Calculated properties

mBEEF run on orthorhombic AlInPSb (P222₁, orthorhombic) finished: formation energy = -0.31 eV per atom
r2SCAN+rVV10 run on rhombohedral SeSr₂Te (R-3m, rhombohedral) finished: volume = 33.6 Å³ per atom
DFT (r2SCAN) run on Hf2Pt8AlNi5 (P1), far pair finished: density of states within about 0.4 eV of the Fermi level = 0.647 states/eV per atom, spin polarisation near the Fermi level = -39.25 %, largest spin moment on one atom = 1.019 μB
r2SCAN+rVV10 run on non-crystalline zirconium titanium hafnium yttrium oxide (Zr₀.₄₇Ti₀.₃₁Hf₀.₁₁Y₀.₁₁O₁.₉₄₅) (remark: a learned potential made the glass; this method failed its lab check; its conductivities tend to be low) finished: Allen-Feldman thermal conductivity (100 K) = 0.458 W/(m K), Allen-Feldman thermal conductivity (150 K) = 0.660 W/(m K), Allen-Feldman thermal conductivity (200 K) = 0.807 W/(m K), Allen-Feldman thermal conductivity (250 K) = 0.912 W/(m K), Allen-Feldman thermal conductivity (400 K) = 1.08 W/(m K), Allen-Feldman thermal conductivity (500 K) = 1.13 W/(m K)